Computed values

HSE06+SOC predicts that n-type conduction in monoclinic CuBi3S5 (space group #12) has a (S²σ/τ)_max at T = 300 K of 5.1 ×10¹⁰ W/(m K² s), a (S²σ/τ)_max at T = 600 K of 8.9 ×10¹⁰ W/(m K² s) and a (S²σ/τ)_max at T = 900 K of 12 ×10¹⁰ W/(m K² s). HSE06+SOC predicts that n-type conduction in hexagonal GeSb2Te4 (space group #166) has a maximum PF/τ at 300 K with a Seebeck coefficient of at least 100 μV/K in magnitude of 4.7 ×10¹⁰ W/(m K² s). HSE06+SOC gives valence-band holes in monoclinic Bi2WO10Te2 (space group #15) a (S²σ/τ)_max at T = 300 K of 7.2 ×10¹⁰ W/(m K² s), a (S²σ/τ)_max at T = 600 K of 12 ×10¹⁰ W/(m K² s) and a (S²σ/τ)_max at T = 900 K of 14 ×10¹⁰ W/(m K² s). HSE06+SOC predicts that valence-band holes in tetragonal HgRb2O2 (space group #139) has a (S²σ/τ)_max at T = 300 K of 17 ×10¹⁰ W/(m K² s), a (S²σ/τ)_max at T = 600 K of 31 ×10¹⁰ W/(m K² s) and a (S²σ/τ)_max at T = 900 K of 33 ×10¹⁰ W/(m K² s).